Computed values

r2SCAN run on tetragonal SrRh4P3 [P4/mmm] finished: shear modulus = 63 GPa, modulus of elasticity = 162 GPa
r2SCAN run on Sr3IrCl3 [Pm-3m] finished: shear modulus = 24 GPa, modulus of elasticity = 59 GPa